Computed values

When SnHf<sub>2</sub>S<sub>2</sub>Se<sub>4</sub> in P3m1, trigonal is calculated with GLLB-SC, the calculated smallest direct gap is 1.940 eV. When RuC<sub>4</sub>O<sub>4</sub>F<sub>6</sub> in P-1, triclinic is calculated with r2SCAN+rVV10, the volume is 12.2 Å³ per atom. When lead selenide (110) with a scandium niobate (110) overlayer is calculated with r2SCAN+rVV10 with HSE06 band edges, the valence offset (film less substrate) is -3.63 eV. When Mo<sub>4</sub>W<sub>3</sub>Nb<sub>2</sub> in P-3m1, trigonal is calculated with r2SCAN, the colour CIELAB (L*) is 80, the colour CIELAB (a*) is 3, the colour CIELAB (b*) is 0.00 and the colour CIELAB (C*) is 3. We ran HSE06 on ScNaS<sub>2</sub>(11-20) surface in R-3m, rhombohedral (5.6 Å film) and found that its surface ionization energy is 5.31 eV. When Ca<sub>3</sub>Ba in Fm-3m, cubic is calculated with r2SCAN, the shear modulus is 8.8 GPa, the Young's modulus is 22.0 GPa, the Poisson ratio is 0.24, the density is 2.25 g/cm³, the hydrostatic bulk modulus is 14.3 GPa and the universal anisotropy index is 2.2. We ran r2SCAN on a neutral O monovacancy (VO) in Al<sub>3</sub>La<sub>2</sub>SrO<sub>9</sub> in P4/mmm, tetragonal and found that its change of the net moment by a vacancy is -2.24 μB. We ran HISS on GaPt<sub>2</sub>Lu<sub>2</sub> in C2/m, monoclinic and found that its density of states within about 0.4 eV of the Fermi level is 0.418 states/eV per atom. When PdHfSi in Pnma, orthorhombic is calculated with PET-OMAD-S (machine-learned potential), the formation energy is -1.02 eV per atom. When GaCd<sub>2</sub>AgTe<sub>4</sub> in Pmn2<sub>1</sub>, orthorhombic is calculated with MACE-MPA-0 (machine-learned potential), the bulk modulus is 34 GPa. We ran r2SCAN+rVV10 on SnK<sub>4</sub>Se<sub>4</sub> in Pnma, orthorhombic and found that its volume is 34.0 Å³ per atom. When P in place of Si at the interface of Ti3SiC2(0001) on 4H-SiC(0001) (3.05×10¹⁴ per cm²) is calculated with r2SCAN (remark: the cell has a built-in field; an idealized interface; this method failed its lab check on Si and Ge), the electron barrier is 0.43 eV and the hole barrier is 2.17 eV. We ran r2SCAN on Dy2O2Te in I4/mmm and found that its bulk over shear modulus is 2.00, its longitudinal sound speed is 4.18 km/s, its transverse sound speed is 2.29 km/s, its mean sound speed is 2.55 km/s, its Debye temperature is 285 K and its minimum lattice thermal conductivity is 0.68 W/(m K). When Bi<sub>2</sub>Sb<sub>2</sub>SiO<sub>8</sub> in Pcca, orthorhombic is calculated with r2SCAN, the density is 6.79 g/cm³, the energy above competing phases is 56 meV/atom and the cohesive energy is 4.57 eV/atom. When ErLi<sub>5</sub>O<sub>4</sub> in P2/c, monoclinic is calculated with a learned potential, on a structure that the potential relaxed and DFT didn't, the volume by a learned potential, on a structure that it relaxed and DFT didn't is 9.49 Å³ per atom, the formation energy by a learned potential, on a structure that it relaxed and DFT didn't is -2.524 eV per atom and the energy above rivals by a learned potential, on a structure that it relaxed and DFT didn't is 36 meV per atom. When D019 AlLa<sub>3</sub> is calculated with r2SCAN, the plasma frequency is 3.53 eV, the rms Fermi velocity is 3.60 ×10⁵ m/s, the resistivity times mean free path is 15.1 ×10⁻¹⁶ Ω m², the lowest plasma frequency is 2.96 eV, the highest plasma frequency is 3.78 eV and the resistivity times mean free path along best axis is 13.2 ×10⁻¹⁶ Ω m². When Zn3Ga2Se6 in R3 is calculated with r2SCAN, the electron mass (in the ab plane) is 0.20 m_e and the electron mass (along c) is 0.17 m_e. We ran PET-OMat-S (machine-learned potential) on neutral Ni on the Zn site (NiZn) (next to 1 Ni, 2 Y and 9 Zn) in Zn<sub>11</sub>NiY in P-1, triclinic (26-atom cell, from the pure elements) and found that its formation energy is -0.24 eV. When C14H11ErN2O11 in P-1 is calculated with r2SCAN+rVV10, the bulk over shear modulus is 2.01, the longitudinal sound speed is 4.50 km/s, the transverse sound speed is 2.46 km/s, the mean sound speed is 2.74 km/s, the Debye temperature is 384 K and the minimum lattice thermal conductivity is 1.2 W/(m K). When TmErLi<sub>2</sub>S<sub>4</sub> in P2/m, monoclinic is calculated with r2SCAN, the volume is 19.8 Å³ per atom. When Zn<sub>4</sub>SnSe<sub>5</sub> in I-4m2, tetragonal is calculated with HSE06 (remark: doubtful: two programs disagree under PBEsol), the lowest optical phonon at the zone centre (negative if imaginary) is -30.13 cm⁻¹. When ScAg<sub>2</sub>YS<sub>4</sub> in P2/m, monoclinic is calculated with r2SCAN shifted to the HSE06 gap, the refractive index at long wavelengths is 2.61, the electronic permittivity is 6.79, the refractive index at 589 nm is 2.80, the birefringence at long wavelengths is 0.100, the birefringence at 589 nm is 0.142 and the onset of direct absorption at 1 per μm is 2.97 eV. When GaSrBa in F-43m, cubic is calculated with HSE06, the density of states within about 0.2 eV of the Fermi level is 1.124 states/eV per atom, the mean Fermi velocity is 2.554 10⁵ m/s, the shear modulus (Hill average) is 9.58 GPa, the Young's modulus (Hill average) is 24.55 GPa, the elastic constant C11 is 41.80 GPa and the elastic constant C12 is 7.23 GPa. When a Mg monovacancy (VMg) in Cd<sub>3</sub>MgTe<sub>4</sub> in Amm2, orthorhombic (in the growth that favours it most) is calculated with r2SCAN+rVV10 with HSE06 band edges (remark: further charges may be stable), the formation energy with Fermi level at valence band top (charge +2) is 1.66 eV, the formation energy with Fermi level at valence band top (charge 0) is 2.19 eV, the formation energy with Fermi level at valence band top (charge -1) is 2.34 eV and the formation energy with Fermi level at valence band top (charge -2) is 3.18 eV. We ran r2SCAN+rVV10 on C15H12N4S in P-1 and found that its field gradient Vzz (S) is 20.7 ×10²¹ V/m², its field gradient's asymmetry (S) is 0.75, its quadrupole coupling size (S) is 34.8 MHz and its highest NQR line (S) is 18.9 MHz. When Ba<sub>2</sub>CdH<sub>6</sub>P<sub>4</sub>O<sub>16</sub> in P2<sub>1</sub>/c, monoclinic is calculated with r2SCAN, the shear modulus is 25.2 GPa, the Young's modulus is 66.2 GPa, the Poisson ratio is 0.32, the density is 3.82 g/cm³, the hydrostatic bulk modulus is 56.7 GPa and the universal anisotropy index is 0.56. We ran r2SCAN on ZnAg<sub>2</sub>Ca<sub>6</sub> in Fmmm, orthorhombic and found that its resistivity times mean free path along worst axis is 16.5 ×10⁻¹⁶ Ω m². When a self-trapped electron in BaHf(PO4)2 in C2/m is calculated with r2SCAN, the trapping energy is 0.84 eV, the level below conduction band is 2.28 eV, the distortion energy is 1.44 eV and the hopping barrier is 0.47 eV. When Al<sub>3</sub>Ga<sub>4</sub>MgBa<sub>2</sub> in P-4m2, tetragonal is calculated with r2SCAN, the volume is 23.4 Å³ per atom. When TiAs in P6<sub>3</sub>/mmc, hexagonal is calculated with PBEsol, the shear modulus is 78 GPa and the Young's modulus is 196 GPa. When SrCaHf2N4 in P4mm (+1.6% biaxial strain in the (001) plane) is calculated with HSE06, the calculated smallest direct gap is 2.570 eV. We ran r2SCAN on SnHgZr<sub>2</sub> in P4/mmm, tetragonal and found that its volume is 21.6 Å³ per atom.